Calculated properties

1. thortveitite-type cadmium pyrovanadate, N atom occupying an O lattice site (N_O) (site 1 of 3), substitution level 1/21: GGA-PBE net spin magnetisation per cell 1 μ_B, maximum local spin moment 0.435 μ_B
2. Ga₂AlN₃ (space group Cmc2₁, orthorhombic), neutral N monovacancy (V_N) (site 2 of 3), calculated in a cell of 24 atoms: HSE06 hybrid DFT (remark: doubtful) net spin magnetisation per cell 0.500 μ_B, maximum local spin moment 0.084 μ_B
3. MgPb₃I₈ (space group P2/m, monoclinic), neutral interstitial H atom (Hᵢ), calculated in a cell of 24 atoms: PBE+D3(BJ) net spin magnetisation per cell 1 μ_B, maximum local spin moment 0.167 μ_B
4. monoclinic KO₃Cl, neutral Cl monovacancy (V_Cl), calculated in a cell of 40 atoms: r2SCAN meta-GGA net spin magnetisation per cell 1 μ_B, maximum local spin moment 0.299 μ_B
5. trigonal Zn4SSeTe2 (space group P3m1, trigonal), B on the Zn site (next to 1 S and 3 Te), 1/16 substitution: GGA-PBEsol (remark: doubtful: the moment doesn't fit the electron count, so bands are partly filled on this k-mesh) net spin magnetisation per cell 0.555 μ_B, maximum local spin moment 0.116 μ_B
6. SnC (space group P63mc), neutral Sn vacancy (site 1 of 3), 36-atom cell: r2SCAN meta-GGA net spin magnetisation per cell 4 μ_B, maximum local spin moment 0.635 μ_B
7. HfNiGe (space group I-4m2, tetragonal), neutral Ni-on-Hf antisite defect (Ni_Hf), +2% biaxial epitaxial strain on (001) (ordered-phase indexing), 24-atom simulation cell: AM05 net spin magnetisation per cell 1.9 μ_B, maximum local spin moment 0.809 μ_B
8. SnSSe (space group C2, monoclinic), As atom occupying a Se lattice site (As_Se) (site 2 of 2), substitution level 1/8: GGA-PBE net spin magnetisation per cell 0.955 μ_B, maximum local spin moment 0.226 μ_B
9. ScGe2SbTe5 (space group P3m1), neutral Te-on-Ge antisite (site 1 of 2), 36-atom cell: rev-vdW-DF2 (remark: doubtful: the moment doesn't fit the electron count, so bands are partly filled on this k-mesh) net spin magnetisation per cell 1.334 μ_B, maximum local spin moment 0.270 μ_B
10. Ga₅AlAs₆ (space group R3, rhombohedral), neutral Al-on-As antisite defect (Al_As) (site 3 of 4), calculated in a cell of 48 atoms: HSE06+D3(BJ) (remark: doubtful) net spin magnetisation per cell 2 μ_B
11. magnesium chromite (space group I4₁/amd, tetragonal), neutral interstitial H atom (Hᵢ), calculated in a cell of 28 atoms: r2SCAN meta-GGA net spin magnetisation per cell 1 μ_B, maximum local spin moment 3.482 μ_B
12. SrCaF₄ (space group P4/mmm, tetragonal), Y atom occupying a Ca lattice site (Y_Ca), substitution level 1/4: RPBE net spin magnetisation per cell 0.926 μ_B, maximum local spin moment 0.381 μ_B